{"compound": "N3S3Cl3", "space_group": "P21/m", "system": "scheme: MBD, parts: molecules", "method": "HSE06+MBD (on r²SCAN+D3's structures)", "HSE06+MBD lattice energy [kJ mol⁻¹]": 56.8}